Simulation summary

* CaNi<sub>5</sub>Si<sub>2</sub> (Immm, no. 71): r2SCAN net magnetic moment μ 0.00 Bohr magnetons per atom
* tellurium(IV) oxide (P-1, no. 2): r2SCAN enthalpy of formation -1.03 eV atom⁻¹ [experiment: TeO2 (P41212): formation enthalpy = -77.1 kcal/mol (298 K)]